Simulation summary

formula & symmetry & system & theory & result \\
\hline
Rh$_{4}$Ir$_{3}$Zn & C2/m & - & r2SCAN meta-GGA & average Rh Bader charge -0.01 e; average Ir Bader charge -0.16 e; average Zn Bader charge 0.54 e \\
NaAuIn$_{2}$ & Cmcm & - & r2SCAN meta-GGA & interband part of Im ε(ω) at a photon energy of 0.5 eV 65; interband part of Im ε(ω) at a photon energy of 0.75 eV 39; interband part of Im ε(ω) at a photon energy of 1 eV 35; interband part of Im ε(ω) at a photon energy of 1.25 eV 32; interband part of Im ε(ω) at a photon energy of 1.5 eV 27; interband part of Im ε(ω) at a photon energy of 2 eV 19 \\
zinc aluminum telluride & P$\bar{4}$2m & Cd atom occupying a Zn lattice site (Cd$_{Zn}$), 1-in-4 replacement & HISS & calculated largest spacing between adjacent energy levels near the Fermi level 2.587 eV; calculated energy gap between occupied and unoccupied states 2.587 eV \\
Cr2Ru5Rh5 & P4mm & P4mm order with 62% unlike pairs & DFT (PBEsol) & formation enthalpy 0.04 eV atom⁻¹ \\